{"compound": "N3SbSc4", "space_group": "P6_3/mmc, hexagonal", "method": "r²SCAN", "unscreened plasma energy of the conduction electrons [eV]": 4.45, "minimum unscreened plasma energy over polarizations [eV]": 2.80, "lowest plasmon excitation energy [eV]": 13.84, "−ε1/ε2 at 633 nm": 0.87, "solar absorptance αs (opaque) [%]": 44, "visible transmittance T_vis at a film thickness of 10 nm [%]": 63}